DFT results

[PBEsol] CaZn2Sb2 [P-3m1], (11-20) surface, 8.8 Å film: mean NN distance = 2.742 Å, geometric slab thickness excluding atomic radii = 7.156 Å, minimum distance between any two atoms = 2.625 Å
[r2SCAN+rVV10] Zn2Pt2Cs (001) surface [#139]: work function φ = 1.80 eV